First-principles data

Task: estimate the WC result for Ba2BiNbO6 (space group C2/m).
Answer: atomic volume 15.7 A^3/atom